DFT results

Calculations on C26H6F4N4S4 [P-1] with r2SCAN+rVV10 yield an E_above_hull of 400 meV atom⁻¹, a cohesive energy per atom of 5.63 eV atom⁻¹ and a density of 1.80 g cm⁻³.
Calculations on GdCrBr6 [C2] with r2SCAN+U+rVV10 yield an E_above_hull of 38 meV atom⁻¹ and a density of 4.65 g cm⁻³.
With r2SCAN, we obtain for Dion–Jacobson RbSr₂Ta₃O₁₀ an E_above_hull of 7 meV atom⁻¹, a cohesive energy per atom of 6.72 eV atom⁻¹, a density of 6.78 g cm⁻³ and a formation energy per atom including spin-orbit coupling of -3.180 eV atom⁻¹.
Calculations on CrCl₂ (chromium chloride) [No. 58] with r2SCAN+U yield an E_above_hull of 0.0 meV atom⁻¹ and a density of 2.90 g cm⁻³. Experiment gives CrCl2 (Pnnm) a density of 2.95 g/cm³ (orthorhombic, X-ray density, X-ray powder diffraction).